DFT results

Task: estimate the r2SCAN+U result for AcNiF₆ [C2/m, #12].
Answer: magnetic moment at the Ni site 0.90 μ_B

Task: estimate the r2SCANh result for Ag16PtUTa14O48 [R-3].
Answer: net magnetization 0.0 Bohr magnetons per atom

Q: What does LAK give for Mg₄Cd₄Se₃S₅ [P4̄m2, #115]?
A: The average volume per atom is 26 Å^3/atom.

Task: estimate the DFT-r2SCAN result for Cs₂Pd₃ScF₁₂ [R3̄m, #166].
Answer: average net Bader charge per Cs atom 0.95 e, average net Bader charge per Pd atom 1.44 e, average net Bader charge per Sc atom 2.24 e and average net Bader charge per F atom -0.70 e

Q: What does HSEsol give for TaMoRuIr5 [Pmm2]?
A: The calculated energy gap is 0.0 eV.

Q: What does DFT-r2SCAN give for MgCdC2N4 [R-3m] (on the lattice of MgZnC2N4)?
A: The calculated minimum direct energy gap is 3.726 eV.

Task: estimate the r2SCAN with spin–orbit coupling result for Co₃PdPt₄ [Cmmm, #65].
Answer: spin magnetization 0.87 T

Task: estimate the DFT-HSE06 result for CsK₂IrO₄ [I4/mmm, #139].
Answer: maximum absolute site-projected moment within Ir spheres 0.69 μ_B and maximum absolute site-projected moment within O spheres 0.22 μ_B

Task: estimate the DFT-r2SCAN result for ScPtIn [Pnma, #62].
Answer: Pt–In nearest-neighbor distance 2.68 Å and Sc–Pt nearest-neighbor distance 2.74 Å

Q: What does DFT-r2SCAN give for the (100) surface of SrB4O7 [Pmn21] (ending in SrO over B, from the bulk band edges)?
A: The E_vac − E_VBM is 5.0 eV.

Task: estimate the DFT-r2SCAN result for Mg3Pd2Ga4 [C2/m].
Answer: plasma energy 5.77 eV, RMS Fermi velocity 8.17 ×10⁵ m/s, ρλ 13.1 ×10⁻¹⁶ Ω m², smallest principal plasma frequency 5.23 eV, plasma frequency along the direction where it is highest 6.55 eV and resistivity–mean free path product along the best axis 10.9 ×10⁻¹⁶ Ω m²

Task: estimate the r2SCAN with HSE06 band edges result for an indium-on-gallium antisite (In_Ga) in CuAu-ordered InGaP₂ (Δμ at the growth limit of lowest defect ΔHf).
Answer: defect formation energy of the 0 charge state for EF at the valence band edge -0.06 eV

Q: What does DFT-r2SCAN give for WCrMnAl [F4̄3m, #216]?
A: The average net Bader charge per W atom is -0.62 e, the average net Bader charge per Cr atom is -0.06 e, the average net Bader charge per Mn atom is -0.70 e and the average net Bader charge per Al atom is 1.39 e.

Task: estimate the DFT-HSE06 result for Na₃Mg₂BiO₆ [C2/m, #12].
Answer: frequency of the lowest Γ-point optical mode (negative values denote imaginary frequencies) 150.5 1/cm

Q: What does DFT-r2SCAN give for Ni₈Sb [I4/mmm, #139]?
A: The net magnetization is 0.4 Bohr magnetons per atom.

Q: What does r2SCAN+rVV10 give for P4/nmm ThOTe(001) grown on Ia3̄ Lu₂O₃(110)?
A: The ideal work of separation is 0.40 J m⁻², the shortest nearest-neighbor distance across the interface is 3.00 Å and the interface dipole is 0.29 eV.